Calculated properties

## IrZn4 (Im-3m)
r2SCAN results
conventional cell volume (Z = 2): 186.0 Å³

## NbAgAu (P63/mmc, no. 194)
PBEsol results
conventional cell volume: 100.3 Å³
number of formula units Z: 2

## K2SeS (P63mc, no. 186)
PET-OMAD-S (machine-learned potential) results
conventional cell volume: 247.4 Å³
number of formula units Z: 2
volume per atom: 30.92 Å³

## Ca3Cu7Ag2 (R-3m, no. 166)
r2SCAN results
conventional cell volume (hexagonal axes, 36 atoms): 609.5 Å³

## TiV2O4 (Fmm2, no. 42)
r2SCAN+U results
conventional cell volume: 294.8 Å³
number of formula units Z: 4

## SrAu2SnSe4 (I222)
PBEsol results
conventional cell volume: 432.7 Å³
number of atoms in the cell: 16
volume per atom: 27.04 Å³

## CaRuPtSi2 (I-4m2)
r2SCAN+rVV10 results
conventional cell volume: 167.9 Å³
number of formula units Z: 2

## delta-Ni2Si
PET-OMAD-S (machine-learned potential) results
conventional cell volume: 127.6 Å³
number of atoms in the cell: 12

## C2NS2Br3 (Cm, no. 8)
r2SCAN+D4 results
conventional cell volume: 406.7 Å³
number of formula units Z: 2

## TlAsF4 (C2, no. 5)
WC results
conventional cell volume (Z = 2): 220.2 Å³

## TaNb6C7 (R-3m)
PET-MAD-S 1.6 (machine-learned potential) results
conventional cell volume (hexagonal axes): 476.0 Å³
number of formula units Z: 3

## cubic perovskite LiBaF3
r2SCAN results
conventional cell volume: 64.07 Å³
number of atoms in the cell: 5
volume per atom: 12.81 Å³

## BaRhCoP2 (I-4m2)
PBEsol results
conventional cell volume (Z = 2): 181.3 Å³

## Al3PAs2 (P3m1)
PET-MAD-S 1.6 (machine-learned potential) results
conventional cell volume (Z = 1): 132.6 Å³

## NaAlSiTe4 (I-4, no. 82)
vdW-DF-C09 results
conventional cell volume (14 atoms): 466.7 Å³

## Ni4AuSn (C2/m, no. 12)
PBEsol results
conventional cell volume (Z = 2): 154.9 Å³

## TiCo3 (I4/mmm, no. 139)
r2SCAN results
remark: doubtful
conventional cell volume (Z = 2): 94.57 Å³

## MnGa2Br6 (C2/c, no. 15)
r2SCAN+U+rVV10 results
conventional cell volume: 1075 Å³
number of atoms in the cell: 36
volume per atom: 29.86 Å³

## MnCo4Ni3 (P-4m2)
PBEsol results
conventional cell volume (8 atoms): 84.84 Å³

## Ta4SnC2Te (P-6m2)
PBEsol results
conventional cell volume (8 atoms): 124.6 Å³

## LaAu2Zn2 (Fmmm, no. 69)
r2SCAN+D3(BJ)-ATM results
conventional cell volume (20 atoms): 412.5 Å³

## Ba2Ag3AuIn4 (P-4m2)
r2SCAN results
conventional cell volume: 268.7 Å³
number of formula units Z: 1

## In3GaSb4 (P-43m, no. 215)
PET-MAD-S 1.6 (machine-learned potential) results
conventional cell volume: 267.3 Å³
number of formula units Z: 1

## TbBiV2W2O12 (Pc, no. 7)
r2SCAN+U results
conventional cell volume: 431.3 Å³
number of atoms in the cell: 36